Calculated properties

Calculations on Ru2Al3 in I4/mmm with DFT-r2SCAN yield a unit cell volume of 135.2 Å³, a number of atoms in the cell of 10 and a volume per atom of 13.52 Å³. Calculations on wurtzite BP in P63mc with DFT-r2SCAN yield a cell volume of 46.69 Å³, a number of atoms in the cell of 4 and a volume per atom of 11.67 Å³. Calculations on Sn3MgSSe3 in R3m with PET-OMat-S (machine-learned potential) yield a conventional cell volume (hexagonal axes, 24 atoms) of 614.4 Å³. Calculations on Ba2CuTaTe5 in P21/c, monoclinic with DFT-r2SCAN yield a conventional cell volume of 2664 Å³ and a number of formula units Z of 8. With DFT-PBE, we obtain for CsKS in P63mc a unit cell volume (Z = 2) of 219.3 Å³ and a volume per atom of 36.55 Å³. With DFT-r2SCAN, we obtain for zircon gadolinium vanadate a volume of the conventional unit cell of 330.0 Å³ and a number of formula units Z of 4. Calculations on AgCoTa in Cmcm, orthorhombic with DFT-PBEsol yield a unit-cell volume (12 atoms) of 179.0 Å³ and a volume per atom of 14.92 Å³. With WC, we obtain for PbRu in Pm-3m, cubic a cell volume (2 atoms) of 36.72 Å³. With MACE-MPA-0 (machine-learned potential), we obtain for MgZnO2 in P3m1 a volume of the conventional unit cell (12 atoms) of 147.2 Å³. With DFT-r2SCAN, we obtain for W2Be in I4/mcm a unit cell volume of 156.4 Å³, a number of atoms in the cell of 12 and a volume per atom of 13.03 Å³. With DFT-HSE06, we obtain for Ag2HgS3SiTe in Cm, monoclinic a unit-cell volume of 393.6 Å³ and a number of atoms in the cell of 16. With r²SCAN+rVV10, we obtain for PdPt4Sb2 in P4/mmm, tetragonal a conventional cell volume of 122.4 Å³, a number of atoms in the cell of 7 and a volume per atom of 17.48 Å³. With DFT-PBE, we obtain for SnGe in Pmma a unit-cell volume (4 atoms) of 120.5 Å³. Calculations on Na2O2 (sodium peroxide) in P-62m, hexagonal with B3LYP yield a unit cell volume (Z = 3) of 149.6 Å³. Calculations on La7Lu in Fm-3m, cubic with DFT (LDA) yield a unit cell volume of 1005 Å³ and a number of formula units Z of 4. Calculations on SiSeS in P2/m with rVV10 yield a cell volume (Z = 2) of 123.2 Å³ and a volume per atom of 20.53 Å³.